DFT results

Compound; Space group; Functional; Anisotropic Migdal–Eliashberg critical temperature T_c (r²SCAN, SOC-corrected where applicable) [K]
Ti6O2N; P-31m; anisotropic Eliashberg theory in r²SCAN; 6.5